First-principles data

[r2SCAN] La2Ag4Al5 in Immm: Im ε_inter at ħω = 0.5 eV = 50, Im ε_inter at ħω = 0.75 eV = 48, Im ε_inter at ħω = 1 eV = 45, Im ε_inter at ħω = 1.25 eV = 34, Im ε_inter at ħω = 1.5 eV = 24, Im ε_inter at ħω = 2 eV = 22
[r2SCAN] NiPtGa6 in C2/m: Im ε_inter at ħω = 3 eV = 12, Im ε_inter at ħω = 5 eV = 6.1
[r2SCAN+rVV10] InSnTe2 in R-3m: Im ε_inter at ħω = 0.5 eV = 6.1, Im ε_inter at ħω = 0.75 eV = 46, Im ε_inter at ħω = 1 eV = 11, Im ε_inter at ħω = 1.25 eV = 4.2, Im ε_inter at ħω = 1.5 eV = 11, Im ε_inter at ħω = 2 eV = 49
[r2SCAN] Zr3RhIrAuZn3 in P-6: Im ε_inter at ħω = 0.5 eV = 116, Im ε_inter at ħω = 0.75 eV = 60, Im ε_inter at ħω = 1 eV = 33, Im ε_inter at ħω = 1.25 eV = 20, Im ε_inter at ħω = 1.5 eV = 17, Im ε_inter at ħω = 2 eV = 25
[r2SCAN] Fe4Rh in I4/m: Im ε_inter at ħω = 3 eV = 17, Im ε_inter at ħω = 5 eV = 6.6
[r2SCAN] Sc4CSe2 in Cmmm: Im ε_inter at ħω = 3 eV = 7.4, Im ε_inter at ħω = 5 eV = 6.3
[r2SCAN+rVV10] HgSn3SbAs in P2_1/m: Im ε_inter at ħω = 3 eV = 8.0, Im ε_inter at ħω = 5 eV = 3.1
[r2SCAN] Hf4IrGa3 in Pmm2: Im ε_inter at ħω = 0.5 eV = 58, Im ε_inter at ħω = 0.75 eV = 45, Im ε_inter at ħω = 1 eV = 40, Im ε_inter at ħω = 1.25 eV = 35, Im ε_inter at ħω = 1.5 eV = 30, Im ε_inter at ħω = 2 eV = 18